- AgGd₃GeS₇ [P6₃]: r²SCAN mean local plus induced spin moment per Gd atom 7 Bohr magnetons
- K₃MoP₂O₈ [P3̄m1]: r2SCAN+U mean local plus induced spin moment per Mo atom 3 Bohr magnetons
- Fe₃MnSr₄O₁₂ [Im3̄m]: r²SCAN mean local plus induced spin moment per Mn atom 3.29 Bohr magnetons, mean local plus induced spin moment per Fe atom 3.88 Bohr magnetons
- MnRb₂H₅ [P4/mmm]: r²SCAN mean local plus induced spin moment per Mn atom 3.77 Bohr magnetons
- nickel tantalate [P4₂/mnm]: r2SCAN+U mean local plus induced spin moment per Ni atom 2 Bohr magnetons
- FeAgBrCl₃ [P1]: r2SCAN+U+rVV10 mean local plus induced spin moment per Fe atom 5 Bohr magnetons
- TcNaH₂Cl₈ [C2/m]: r²SCAN mean local plus induced spin moment per Tc atom 2 Bohr magnetons
- FeMgCaNaSi₄O₁₂ [C2]: r2SCAN+U mean local plus induced spin moment per Fe atom 5 Bohr magnetons
- Sc3Ti2Zn3 [Immm]: r²SCAN (remark: With all its spins parallel, the crystal lies 8.0 meV per spin above this order in r2SCAN, which is far less than in the model. So its spins don't follow the model, and none of these values can be relied on) mean local plus induced spin moment per Ti atom 0.64 Bohr magnetons
- ReMgSr₂O₆ [I4/m]: r²SCAN mean local plus induced spin moment per Re atom 0.99 Bohr magnetons
- cobalt(II) hexafluorosilicate [R3̄]: r2SCAN+U mean local plus induced spin moment per Co atom 3 Bohr magnetons
- Mn₂AgTl₃Cl₉ [P3̄m1]: r²SCAN mean local plus induced spin moment per Mn atom 4.49 Bohr magnetons